First-principles data

Crystal  Symmetry  Functional  Volume per atom [A^3/atom]
GdO(NO3)  Cmme  r2SCAN+rVV10  13